cesium sodium lithium chloride CsNaLi3Cl5 [Pm, No. 6] by DFT (PBEsol) → maximum longitudinal piezoelectric stress coefficient 0.99 C/m², maximum electromechanical coupling coefficient k_t² 41.3 %, maximum thickness-shear electromechanical coupling coefficient k² 52.2 %, largest transverse piezoelectric stress coefficient e31,f of a film clamped in plane 1.13 C/m², max. harvester FoM e31,f²/ε 9.5 GPa
Na2ZnSiS4 [I-4, No. 82] by DFT (PBEsol) → maximum longitudinal piezoelectric stress coefficient 0.60 C/m², hydrostatic charge constant (dh) 0.0 pC/N, maximum electromechanical coupling coefficient k_t² 6.9 %, largest transverse piezoelectric stress coefficient e31,f of a film clamped in plane 1.69 C/m²
SrCdZnO3 [Cc] by DFT (PBEsol) → maximum longitudinal piezoelectric stress coefficient 1.91 C/m², largest d33 over all crystal orientations 71.5 pC/N, largest g33 over all crystal orientations 240.6 mV m/N, maximum shear-mode piezoelectric charge coefficient 88.8 pC/N, hydrostatic charge constant (dh) 15.1 pC/N, maximum electromechanical coupling coefficient k_t² 24.6 %
lithium gallium chloride LiGaCl4 [I-4, No. 82] by DFT (r2SCAN) → maximum longitudinal piezoelectric stress coefficient 0.09 C/m², largest d33 over all crystal orientations 9.9 pC/N, largest g33 over all crystal orientations 269.4 mV m/N, maximum shear-mode piezoelectric charge coefficient 35.0 pC/N, hydrostatic charge constant (dh) 0.0 pC/N, maximum electromechanical coupling coefficient k_t² 1.4 %
sodium aluminum tin sulfide NaAlSnS4 [I-4, No. 82] by DFT-LDA → maximum longitudinal piezoelectric stress coefficient 0.46 C/m², hydrostatic charge constant (dh) 0.0 pC/N, maximum electromechanical coupling coefficient k_t² 7.4 %, maximum thickness-shear electromechanical coupling coefficient k² 32.2 %, largest transverse piezoelectric stress coefficient e31,f of a film clamped in plane 1.00 C/m², max. harvester FoM e31,f²/ε 10.6 GPa
lithium mercury chloride Li2HgCl4 [I-42m, No. 121] by DFT-LDA → maximum longitudinal piezoelectric stress coefficient 0.41 C/m², largest d33 over all crystal orientations 22.7 pC/N, largest g33 over all crystal orientations 325.1 mV m/N, maximum shear-mode piezoelectric charge coefficient 53.3 pC/N, hydrostatic charge constant (dh) 0.0 pC/N, maximum electromechanical coupling coefficient k_t² 8.9 %